Computed values

## Pb2Sn2SeS3 [Cmmm]
GGA-PBEsol results
unit cell volume: 405.9 Å³
number of atoms in the cell: 16

## CdAgCa2 [Fm-3m, no. 225]
GGA-PBEsol results
unit cell volume: 407.1 Å³
number of formula units Z: 4

## ZnLiRbO2 [I-4m2, no. 119]
r2SCAN+D3(BJ) results
unit cell volume (Z = 2): 137.5 Å³

## Ti3S2Se4 [P3m1, no. 156]
rVV10 results
unit cell volume (Z = 1): 193.9 Å³

## MnPdF6 [P312]
r2SCAN+U results
unit cell volume (8 atoms): 119.8 Å³

## CdCuC2O6 [R-3, no. 148]
MACE-MPA-0 (machine-learned potential) results
unit cell volume (hexagonal axes, Z = 3): 324.5 Å³

## K2SeO [P-6m2, no. 187]
GGA-PBE results
unit cell volume (Z = 2): 219.9 Å³
volume per atom: 27.49 Å³

## ZrGe2SiO8 [C2, no. 5]
rigid-ion Morse (force field) results
unit cell volume (Z = 2): 466.6 Å³

## Hg2SeS [P-4m2, no. 115]
Stillinger-Weber (force field) results
unit cell volume (4 atoms): 106.3 Å³

## Ta2Li2SeO3 [P3m1, no. 156]
MACE-MPA-0 (machine-learned potential) results
unit cell volume (8 atoms): 94.08 Å³

## MgCs2Br4 [I4/mmm, no. 139]
DFT-LDA results
unit cell volume: 469.4 Å³
number of formula units Z: 2
volume per atom: 33.53 Å³

## Sn4HfSe7Te3 [P3m1, no. 156]
r2SCAN+rVV10 results
unit cell volume: 421.0 Å³
number of atoms in the cell: 15
volume per atom: 28.07 Å³

## LiAgB2S4 [I-4]
rMS-RPBEl results
unit cell volume (16 atoms): 252.1 Å³

## Rb3CsP2Br10 [Pmm2, no. 25]
r²SCAN results
unit cell volume: 587.7 Å³
number of formula units Z: 1

## Al5As3Sb2 [Cm]
PET-OMat-S+D3(BJ) (machine-learned potential) results
unit cell volume: 503.0 Å³
number of formula units Z: 2

## Ta2Si3C5 [R3m, no. 160]
GGA-PBEsol results
unit cell volume (hexagonal axes): 353.1 Å³
number of atoms in the cell: 30

## SnZnN2 [P-6m2, no. 187]
PET-OMAD-S (machine-learned potential) results
unit cell volume: 51.18 Å³
number of formula units Z: 1

## ZnAl2GeN4 [I-4, no. 82]
r2SCAN+D3(BJ)-ATM results
unit cell volume (16 atoms): 172.2 Å³

## Pd6Sc3LuY2 [Immm, no. 71]
GGA-PBEsol results
unit cell volume: 454.1 Å³
number of formula units Z: 2
volume per atom: 18.92 Å³

## LiInGaAsTe2 [Imm2]
r2SCAN+rVV10 results
unit cell volume: 345.1 Å³
number of atoms in the cell: 12
volume per atom: 28.76 Å³

## Co2Mn [P-3m1, no. 164]
MEAM (force field) results
unit cell volume: 34.05 Å³
number of formula units Z: 1

## Sn3ZrS8 [P2/m, no. 10]
DFT-LDA results
unit cell volume (12 atoms): 258.8 Å³

## GaLiS2 [R3m, no. 160]
GGA-PBE results
unit cell volume (hexagonal axes, 12 atoms): 220.6 Å³
volume per atom: 18.38 Å³

## TlK2CsCl4 [P2/m, no. 10]
GGA-PBEsol results
unit cell volume (8 atoms): 266.0 Å³

## CsGeO6I [P312, no. 149]
DFT-LDA results
unit cell volume (9 atoms): 147.4 Å³

## perovskite CaCsCl3
r2SCAN+rVV10 results
unit cell volume: 154.6 Å³
number of formula units Z: 1

## TiZrSe2Te2 [P3m1, no. 156]
r2SCAN+D3(BJ) results
unit cell volume: 158.8 Å³
number of formula units Z: 1

## ZrSb [Cmcm]
r²SCAN results
unit cell volume: 192.5 Å³
number of atoms in the cell: 8

## YPdZnGe2 [I-4m2]
r²SCAN results
unit cell volume (10 atoms): 179.6 Å³
volume per atom: 17.96 Å³

## KIrSe2 [R-3m]
PET-OMAD-S (machine-learned potential) results
unit cell volume (hexagonal axes): 266.3 Å³
number of formula units Z: 3

## Cu4AgSn [C2]
HSE results
unit cell volume (Z = 2): 175.5 Å³

## Pd5CuTi2 [I4/mmm, no. 139]
GGA-PBEsol results
unit cell volume (Z = 2): 227.1 Å³